Computed values

Formula & Space group & Case & observed & Theory & Remark & Result \\
\hline
amorphous germanium-selenium (23 at.% Ge and 77 at.% Se) & - & - & - & r2SCAN & a learned potential made the glass & static dielectric constant 8.05 \\
tetragonal silicon(IV) oxide (SiO$_{2}$) & I4/mmm & - & SiO2 (amorphous): band gap 8.8 eV (photoconductivity threshold taken as the gap) & HSE06 & - & calculated bandgap energy 7.26 eV \\
tetragonal BaGaAlSe$_{4}$ & P4/nbm & at a temperature of 600 K & - & r2SCAN+rVV10 & - & κ$_{ph}$ 1.4 W m-1 K-1; lattice thermal conductivity without isotope scattering 1.4 W m-1 K-1; lattice thermal conductivity at a grain size of 100 nm 1.1 W m-1 K-1; lattice thermal diffusivity 0.98 mm²/s; volumetric heat capacity at constant volume 1.42 MJ/(m³ K); heat-capacity-weighted relative anharmonic linewidth (% of phonon frequency) 3.0 \\
triclinic CrPtF$_{6}$ & P-1 & AFM stacking of FM (010) layers & - & r2SCAN & - & total magnetic moment per atom 0.00 Bohr magnetons per atom \\
Pd3AuB & Amm2 & - & - & r2SCAN & - & elastic stiffness constant C$_{11}$ 188 GPa; elastic stiffness constant C$_{12}$ 141 GPa; elastic stiffness constant C$_{13}$ 166 GPa; elastic stiffness constant C$_{22}$ 224 GPa; elastic stiffness constant C$_{23}$ 150 GPa; elastic stiffness constant C$_{33}$ 193 GPa \\
monoclinic C$_{7}$H$_{2}$ClF$_{3}$O$_{2}$ & P2$_{1}$/c & - & - & r2SCAN+rVV10 & - & n(C 2p) per atom summed over filled states 2.4; carbon 2p band centre (filled states only, valence band top at zero) -5.55 eV; n(H 1s) per atom summed over filled states 0.5; hydrogen 1s band centre (filled states only, valence band top at zero) -6.77 eV; n(O 2p) per atom summed over filled states 4.6; oxygen 2p band centre (filled states only, valence band top at zero) -4.00 eV \\
tetragonal Sc$_{8}$SnS$_{4}$ & I4/m & - & - & r2SCAN & - & unscreened free-electron (Drude) plasma energy 1.95 eV; minimum principal-axis bare plasma energy ħω_p,min 1.52 eV; first (lowest) plasmon energy 16.84 eV; −ε$_{1}$/ε$_{2}$ at 633 nm 0.03; total solar absorptance of an opaque surface 48 %; visible light transmittance of a 10 nm film 37 % \\
trigonal BaSr$_{2}$O$_{3}$ & P-3m1 & - & - & r2SCAN with HSE06 band edges & only lower bounds & p-type doping limit above the VBM 0.42 eV; n-type pinning energy below the conduction band minimum -0.17 eV \\